film of Si0.8La0.2O1.9 on 4H-SiC by DFT-r2SCAN (remark: a learned potential made the glass) → mass density of the insulator 3.15 g/cm3, optical dielectric constant of the insulator 2.52
film of SiO2 on InP by DFT-r2SCAN (remark: a learned potential made the glass; this method failed its lab check) → mass density of the insulator 2.308 g/cm3, optical dielectric constant of the insulator 2.179
film of Mg0.6Zr0.4O1.4 on 4H-SiC by DFT-r2SCAN (remark: a learned potential made the glass) → mass density of the insulator 4.091 g/cm3, optical dielectric constant of the insulator 3.584
amorphous Zr1O1.45N0.36 on monolayer MoTe2 by DFT-r2SCAN (remark: a learned potential made the glass; this method failed its lab check) → mass density of the insulator 5.311 g/cm3, optical dielectric constant of the insulator 5.245